## ordered Hf0.5Zr0.5O2 (Pc, No. 7), complex of substitutional Al on the Hf site and substitutional C on the O site (Al_{Hf}–C_{O}), ordered alloy
hybrid DFT (HSE06) results
remark: the host may rearrange around C_O(+4)
binding energy (positive if they attract) (Al_Hf(-1) + C_O(+4) → Al_Hf–C_O(+3)): 2.82 eV

## tetragonal ordered Mg0.25Cd0.75Te (I-42m, No. 121), Mg-on-Cd antisite (Mg_{Cd}), 2b (0 0 0.5), allowed μ_i giving the lowest defect E_form
r2SCAN+rVV10 with HSE06 band edges results
formation energy with Fermi level at valence band top (charge 0): -0.01 eV

## tetragonal intermetallic Y2NiPd3Al4 (P-4m2, No. 115)
DFT (r2SCAN) results
states at the Fermi level: 0.67 per eV per atom

## orthorhombic intermetallic ZrFeZn (Imma, No. 74)
DFT (r2SCAN) results
mean Bader charge (Zr): 1.23 e
mean Bader charge (Fe): -0.59 e
mean Bader charge (Zn): -0.64 e

## hexagonal C2SbTeTi4 (P-6m2, No. 187), 121Sb Mössbauer spectroscopy
DFT (r2SCAN) results
isomer shift against InSb (Sb): -0.11 mm/s
quadrupole coupling (Sb): 11.64 mm/s
field gradient Vzz (Sb): -26.6 ×10²¹ V/m²
field gradient's asymmetry (Sb): 0.00

## orthorhombic yttrium iridium hydride (YIrH3) (Cmcm, No. 63)
DFT (r2SCAN) results
interband ε2 (0.5 eV): 1.6
interband ε2 (0.75 eV): 0.89
interband ε2 (1 eV): 2.5
interband ε2 (1.25 eV): 2.3
interband ε2 (1.5 eV): 1.7
interband ε2 (2 eV): 2.8

## Ga2GeTe (I-42d)
r2SCAN+rVV10 results
mean phonon frequency (Ga): 158 cm-1
mean phonon frequency (Ge): 184 cm-1
mean phonon frequency (Te): 113 cm-1

## tetragonal manganese iron germanide (Mn2FeGe5) (P-4n2, No. 118)
DFT (r2SCAN) results
rms displacement at 298 K (Mn, c): 0.076 Å
rms displacement at 298 K (Mn, perpendicular to c): 0.067 Å
rms displacement at 298 K (Fe, c): 0.073 Å
rms displacement at 298 K (Fe, perpendicular to c): 0.069 Å
rms displacement at 298 K (Ge, c): 0.093 Å
rms displacement at 298 K (Ge, perpendicular to c): 0.085 Å